Crystal & Symmetry & Method & Conventional cell volume (Z = 2) [Å³] \\
\hline
HfTiGe & P4/nmm, no. 129 & SCAN+rVV10 & 103.6 \\